DFT results

formula	space group	functional	unit cell volume (24 atoms) [Å³]
In3GaAl2N6 (indium gallium aluminum nitride)	Cm	DFT-PBEsol	310.7